Ca3Al2Si3O12 (Ia-3d) by r2SCAN meta-GGA -> single-axis rms displacement u_rms (Ca, 298 K) 0.068 angstrom, single-axis rms displacement u_rms (Al, 298 K) 0.059 angstrom, single-axis rms displacement u_rms (Si, 298 K) 0.053 angstrom, single-axis rms displacement u_rms (O, 298 K) 0.066 angstrom